C16H16N2 (P2_1/c, No. 14) was studied in r2SCAN+rVV10, where its closest C–H contact distance equals 1.08 Å, its closest C–N contact distance equals 1.29 Å and its nearest-neighbour C–C distance equals 1.38 Å. Within r2SCAN meta-GGA, the copper cadmium aluminum sulfide CuCdAlS3 (Cm, No. 8) is found to have a mean onsite force constant of the copper atoms of 59 N/m, a mean onsite force constant of the cadmium atoms of 99 N/m, a mean onsite force constant of the aluminum atoms of 192 N/m and a mean onsite force constant of the sulfur atoms of 155 N/m. Within MACE-MPA-0 (machine-learned potential), ZnSbP (P3m1, No. 156) is found to have a formation enthalpy of 0.1 eV atom⁻¹. TiNi7 (P-6m2) was studied in HSE06 hybrid DFT, where its spin polarization near the Fermi level equals -34.71 % and its maximum atom-resolved spin moment equals 1.013 Bohr magnetons. orthorhombic perovskite KNbO3(010) with a rock-salt NbN(100) overlayer was studied in r2SCAN+rVV10 with HSE06 band edges (remark: this method failed a lab check: a barrier's change between two metals on one substrate), where its E_c − E_F at the interface equals -0.205 eV and its E_F − E_v at the interface equals 3.50 eV. the sodium titanium selenide NaTiSe4 (P2_1/c, No. 14) was studied in r2SCAN meta-GGA, where its calculated minimum direct band gap equals 1.12 eV. intermetallic Sr2Au3Al (Pmm2, No. 25) was studied in r2SCAN meta-GGA, where its Sr 4d projected DOS at the Fermi level (states/eV per Sr atom) equals 0.53, its Au 5d projected DOS at the Fermi level (states/eV per Au atom) equals 0.074 and its Al 3p projected DOS at the Fermi level (states/eV per Al atom) equals 1.14. Within r2SCAN+rVV10, the zinc indium selenide ZnIn5Se8 (F-43m, No. 216) is found to have an interband contribution to ε_2 at 3 eV of 5.0 and an interband contribution to ε_2 at 5 eV of 10. Within r2SCAN meta-GGA, the radium rhodium fluoride RaRhF5 (Immm, No. 71) is found to have a DOS effective mass m_d* of the conduction band of 2.2 m0, an effective conduction band density of states (300 K) of 8.2e+19 cm^-3, a spacing of the two lowest CBs of 2.43 eV, a m_h of 11 m0, a m_dh* of 12 m0 and a VB effective density of states at 300 K of 1.1e+21 cm^-3. the scandium vanadium oxide Sc3VO6 (Ia-3, No. 206) was studied in r2SCAN+rVV10 (remark: the magnetic order is undecided), where its maximum on-site magnetic moment equals 1.53 Bohr magnetons, its volume magnetization μ_0M equals 0.00 T and its ferromagnetic stabilization energy relative to the lowest competing magnetic order equals 0.0 meV per magnetic atom. Within GGA-PBEsol, strontium zinc oxide (SrZnO2) (P4/mmm, No. 123) is found to have a formation enthalpy of -2.0 eV atom⁻¹. Within r2SCAN+rVV10, FrCl (Pm-3m) is found to have an elastic stiffness constant C11 of 39.5 GPa, an elastic stiffness constant C12 of 11.6 GPa and an elastic stiffness constant C44 of 11.6 GPa.